DFT results

Calculations on triclinic C16H22N2O4S (P1, #1) with r2SCAN+rVV10 yield a formation energy of -0.24 eV atom⁻¹.